Computed values

CsMgBr3 (cesium magnesium bromide) [No. 194] by r2SCAN+SOC -> VB spin splitting 0.00 meV, k-linear spin-splitting coefficient of the valence band 0.00 eV Å, conduction-band spin splitting 0.00 meV, spin-splitting parameter α of the conduction band 0.00 eV Å
C26H20N2O4S4 [P-1] by r2SCAN+SOC -> VB spin splitting 0.00 meV, k-linear spin-splitting coefficient of the valence band 0.00 eV Å, conduction-band spin splitting 0.00 meV, spin-splitting parameter α of the conduction band 0.00 eV Å
Na2Tl3I3Br2 [No. 139] by r2SCAN+SOC -> VB spin splitting 0.00 meV, k-linear spin-splitting coefficient of the valence band 0.00 eV Å, conduction-band spin splitting 0.00 meV, spin-splitting parameter α of the conduction band 0.00 eV Å
RbTlBeBr4 (rubidium thallium beryllium bromide) [No. 11] by r2SCAN+SOC -> VB spin splitting 0.00 meV, k-linear spin-splitting coefficient of the valence band 0.00 eV Å, conduction-band spin splitting 0.00 meV, spin-splitting parameter α of the conduction band 0.00 eV Å
CuBO2 [I-42d] by r2SCAN+SOC -> VB spin splitting 51 meV, conduction-band spin splitting 0.00 meV
Cs2H2P2O7 [No. 15] by r2SCAN+SOC -> VB spin splitting 0.00 meV, k-linear spin-splitting coefficient of the valence band 0.00 eV Å, conduction-band spin splitting 0.00 meV, spin-splitting parameter α of the conduction band 0.00 eV Å
CaSn2Te3 (calcium tin telluride) [No. 71] by r2SCAN+SOC -> VB spin splitting 0.00 meV, k-linear spin-splitting coefficient of the valence band 0.00 eV Å, conduction-band spin splitting 0.00 meV, spin-splitting parameter α of the conduction band 0.00 eV Å
RbSiHSe3 [No. 12] by r2SCAN+SOC -> VB spin splitting 0.00 meV, k-linear spin-splitting coefficient of the valence band 0.00 eV Å, conduction-band spin splitting 0.00 meV, spin-splitting parameter α of the conduction band 0.00 eV Å
K2MgCuH5 (potassium magnesium copper hydride) [No. 36] by r2SCAN+SOC -> VB spin splitting 73 meV, conduction-band spin splitting 11 meV
C18H18OSi [No. 4] by r2SCAN+SOC -> VB spin splitting 0.00 meV, conduction-band spin splitting 0.00 meV
KNaMnH9 (potassium sodium manganese hydride) [No. 62] by r2SCAN+SOC -> VB spin splitting 0.00 meV, k-linear spin-splitting coefficient of the valence band 0.00 eV Å, conduction-band spin splitting 0.00 meV, spin-splitting parameter α of the conduction band 0.00 eV Å
NbBO4 [No. 82] by r2SCAN+SOC -> VB spin splitting 0.00 meV, conduction-band spin splitting 71 meV
Rb2KPaSe4 [P2/m] by r2SCAN+SOC -> VB spin splitting 0.00 meV, k-linear spin-splitting coefficient of the valence band 0.00 eV Å, conduction-band spin splitting 0.00 meV, spin-splitting parameter α of the conduction band 0.00 eV Å
Ba2S3 [Cm] by r2SCAN+SOC -> VB spin splitting 0.00 meV, k-linear spin-splitting coefficient of the valence band 0.05 eV Å, conduction-band spin splitting 12 meV
C13H7F6N5 [No. 15] by r2SCAN+SOC -> VB spin splitting 0.00 meV, k-linear spin-splitting coefficient of the valence band 0.00 eV Å, conduction-band spin splitting 0.00 meV, spin-splitting parameter α of the conduction band 0.00 eV Å
C22H10Br2F4 [No. 2] by r2SCAN+SOC -> VB spin splitting 0.00 meV, k-linear spin-splitting coefficient of the valence band 0.00 eV Å, conduction-band spin splitting 0.00 meV, spin-splitting parameter α of the conduction band 0.00 eV Å
C10H18F6N4Si [No. 14] by r2SCAN+SOC -> VB spin splitting 0.00 meV, k-linear spin-splitting coefficient of the valence band 0.00 eV Å, conduction-band spin splitting 0.00 meV, spin-splitting parameter α of the conduction band 0.00 eV Å
PbP2O7 [P21] by r2SCAN+SOC -> VB spin splitting 8 meV, conduction-band spin splitting 0.00 meV
SrCa5O6 (strontium calcium oxide) [No. 12] by r2SCAN+SOC -> VB spin splitting 0.00 meV, k-linear spin-splitting coefficient of the valence band 0.00 eV Å, conduction-band spin splitting 0.00 meV, spin-splitting parameter α of the conduction band 0.00 eV Å
Te2O3F3 [No. 148] by r2SCAN+SOC -> VB spin splitting 0.00 meV, k-linear spin-splitting coefficient of the valence band 0.00 eV Å, conduction-band spin splitting 0.00 meV, spin-splitting parameter α of the conduction band 0.00 eV Å
BaAgAsS3 [No. 12] by r2SCAN+SOC -> VB spin splitting 0.00 meV, k-linear spin-splitting coefficient of the valence band 0.00 eV Å, conduction-band spin splitting 0.00 meV, spin-splitting parameter α of the conduction band 0.00 eV Å
Ca2SiO3Cl2 [No. 87] by r2SCAN+SOC -> VB spin splitting 0.00 meV, k-linear spin-splitting coefficient of the valence band 0.00 eV Å, conduction-band spin splitting 0.00 meV, spin-splitting parameter α of the conduction band 0.00 eV Å
ordered HfSe1.5S0.5 [No. 31] by r2SCAN+SOC -> VB spin splitting 0.00 meV, conduction-band spin splitting 2 meV
C7H6CuIN4 [C2] by r2SCAN+SOC -> VB spin splitting 11 meV, k-linear spin-splitting coefficient of the valence band 0.12 eV Å, conduction-band spin splitting 0.00 meV
CsBaVS4 (cesium barium vanadium sulfide) [No. 62] by r2SCAN+SOC -> VB spin splitting 0.00 meV, k-linear spin-splitting coefficient of the valence band 0.00 eV Å, conduction-band spin splitting 0.00 meV, spin-splitting parameter α of the conduction band 0.00 eV Å
KBa2BiO5 (potassium barium bismuth oxide) [No. 71] by r2SCAN+SOC -> VB spin splitting 0.00 meV, k-linear spin-splitting coefficient of the valence band 0.00 eV Å, conduction-band spin splitting 0.00 meV, spin-splitting parameter α of the conduction band 0.00 eV Å
Fr2TeO2F4 [No. 12] by r2SCAN+SOC -> VB spin splitting 0.00 meV, k-linear spin-splitting coefficient of the valence band 0.00 eV Å, conduction-band spin splitting 0.00 meV, spin-splitting parameter α of the conduction band 0.00 eV Å
LiBiSe2 [R-3m] by r2SCAN+SOC -> VB spin splitting 0.00 meV, k-linear spin-splitting coefficient of the valence band 0.00 eV Å, conduction-band spin splitting 0.00 meV, spin-splitting parameter α of the conduction band 0.00 eV Å
Sr3LaRhO6 (strontium lanthanum rhodium oxide) [No. 167] by r2SCAN+SOC -> VB spin splitting 0.00 meV, k-linear spin-splitting coefficient of the valence band 0.00 eV Å, conduction-band spin splitting 0.00 meV, spin-splitting parameter α of the conduction band 0.00 eV Å
parsonsite (Pb2UO2(PO4)2) by r2SCAN+SOC -> VB spin splitting 0.00 meV, k-linear spin-splitting coefficient of the valence band 0.00 eV Å, conduction-band spin splitting 0.00 meV, spin-splitting parameter α of the conduction band 0.00 eV Å
KInSiSe2S [C2/m] by r2SCAN+SOC -> VB spin splitting 0.00 meV, k-linear spin-splitting coefficient of the valence band 0.00 eV Å, conduction-band spin splitting 0.00 meV, spin-splitting parameter α of the conduction band 0.00 eV Å
YScWO6 (yttrium scandium tungsten oxide) [No. 163] by r2SCAN+SOC -> VB spin splitting 0.00 meV, k-linear spin-splitting coefficient of the valence band 0.00 eV Å, conduction-band spin splitting 0.00 meV, spin-splitting parameter α of the conduction band 0.00 eV Å